Within PBEsol, Ga2In7Ni9 [P6/mmm] is found to have a resistivity at 300 K of a square wire 8 nm wide of 7.4 μΩ cm.